Computed values

compound & method & interfacial energy γ [J/m2] \\
\hline
Ti5Sn3 on AlGaN2(000-1) & DFT-r2SCAN & 0.22 \\
Y2In on top of silicon (110) & DFT-r2SCAN & -0.40 \\
HfRh3 on top of InAlAs2 (001) & DFT-r2SCAN & 0.44 \\
lead on top of zinc oxide (0001) & DFT-r2SCAN & 0.86 \\
Ti3Ir on top of c-BN (001) & DFT-r2SCAN & 2.14 \\
LaPd3 on 6H-SiC(000-1) & DFT-r2SCAN & 1.25 \\
zirconium tritelluride on top of germanium (110) & DFT-r2SCAN & 0.77 \\
cobalt distannide on top of gallium phosphide (110) & DFT-r2SCAN & 0.81 \\
lanthanum dihydride on top of In2AsP (001) & DFT-r2SCAN & -0.86 \\
Ca5Au3 on top of silicon (110) & DFT-r2SCAN & 0.38 \\
Yb3Si5 on AlGaN2(0001) & DFT-r2SCAN & 0.16 \\
ScSi on AlSb(110) & DFT-r2SCAN & 0.738 \\
dizirconium silicide on top of silicon (110), with segregated Au & DFT-r2SCAN & 0.56 \\
vanadium dihydride on top of 4H-SiC (000-1) & DFT-r2SCAN & 0.81 \\
titanium monosilicide on top of silicon (001), with segregated As & DFT-r2SCAN & 1.45 \\
TiCu2Al on top of cadmium selenide (0001) & DFT-r2SCAN & 0.18 \\
tantalum disilicide on top of silicon (001), with segregated Ge & DFT-r2SCAN & 1.56 \\
zirconium on top of cadmium selenide (10-10) & DFT-r2SCAN & -1.27 \\
YGa2 on top of N-terminated diamond (111) & DFT-r2SCAN & 3.92 \\
WSi2 on Si(111), with segregated Be & DFT-r2SCAN & 1.71 \\
Mo3S4 on top of SiGe (001) & DFT-r2SCAN & 0.77 \\
nickel monosilicide on top of indium arsenide (110) & DFT-r2SCAN & 1.18 \\
Hf2Au on top of F-terminated diamond (001) & DFT-r2SCAN & -3.06 \\
zirconium disilicide on top of silicon (110), with segregated B & DFT-r2SCAN & 1.27 \\